First-principles data

When monoclinic KCdCoCl5 (C2/c, no. 15) is calculated with r²SCAN+U+rVV10, the ΔE_hull is 41 meV per atom and the theoretical density is 3.05 g/cm^3. When cubic Laves phase NpRu2 is calculated with r2SCAN, the magnitude of the Np spin magnetic moment with spin-orbit coupling is 3.30 μ_B, the magnitude of the Ru spin magnetic moment with spin-orbit coupling is 0.78 μ_B and the net spin magnetisation including spin-orbit coupling is 2.17 μB per formula unit. We ran HSE06 on germanium on the antimony site (GeSb) in orthorhombic antimony selenide (on the 4c site with fractional coordinates (0.36, 0.25, 0.96)) and found that its (1+/1-) thermodynamic transition level above the valence band edge is 0.52 eV and its (1+/1-) thermodynamic transition level below the conduction band edge is 0.93 eV. We ran r²SCAN shifted to the HSE06 gap on monoclinic Na2C3O2 (C2/c, no. 15) and found that its refractive index at 4° from [001] at a wavelength of 589 nm is 1.50, its n(589 nm) nearly ⊥ bc is 1.66 and its RI at 589 nm (along b) is 1.91. We ran PBEsol on triclinic Sr2IrBiO6 (P-1, no. 2) (lattice fixed to that of Ba2IrBiO6) and found that its average distance from each atom to its closest neighbor is 2.139 angstrom and its avg. NN distance at the Sr site (12 neighbors) is 3.014 angstrom. We ran r²SCAN+rVV10 on monoclinic Ba4TeSeAt2 (P2/m, no. 10) and found that its nearest-neighbour Ba–Se distance is 3.25 angstrom, its nearest-neighbour Ba–Te distance is 3.38 angstrom and its nearest-neighbour Ba–At distance is 3.59 angstrom. When hexagonal CaZnOS (calcium zinc oxysulfide) (P63mc, no. 186) (temp. 300 K) is calculated with r2SCAN, the phonon frequency below which 50% of the heat is carried is 70 cm-1 and the phonon frequency below which 90% of the heat is carried is 210 cm-1. When AlTa2Se6 (C2/m) is calculated with r²SCAN+rVV10, with independent particles, the extinction coefficient k of the film at 365 nm is 0.90 and the Re(ñ) of the film at 365 nm is 2.44. When tetragonal LiIn2Pb (P4/mmm, no. 123) is calculated with r2SCAN, the E_compound − E_competing phases is 32 meV per atom and the density of states at the Fermi energy is 0.34 per eV per atom. When the (001) face of monoclinic Al3MoSi2O10 (Pm, no. 6) is calculated with r2SCAN, the E_surf is 0.89 J/m2. We ran r2SCAN on rhombohedral Th3PN3 (R3m, no. 160) and found that its incompressibility is 133 GPa. When In vacancy in Bi3InSn2Se8 (C2/m) (in the growth that favours it most) is calculated with r²SCAN+rVV10 with HSE06 band edges, the formation energy with the Fermi level at midgap is 1.63 eV. We ran r²SCAN+rVV10 on amorphous Nb26Pb16Te58 oxide (remark: a learned potential made the glass) and found that its mass per unit volume is 5.71 g/cm^3. We ran PBEsol on As substituting for Te in a sheet of MoSeTe (1 in 12) and found that its theoretical widest DOS gap near the Fermi level E_F is 1.210 eV and its theoretical HOMO-LUMO gap is 0.000 eV. When orthorhombic FrPdO2 (Cmcm, no. 63) is calculated with PET-MAD-S 1.6 (machine-learned potential), the frequency of the lowest Γ-point optical mode (negative values denote imaginary frequencies) is -28.76 cm-1. When triclinic HfNb3AuIn (P1, no. 1) is calculated with PBEsol, the frequency of the lowest Γ-point optical mode (negative values denote imaginary frequencies) is 59.30 cm-1.